At the DFT-r2SCAN level, Sb2(PO4)3 (R-3) shows an electron effective mass of 1.90 mₑ.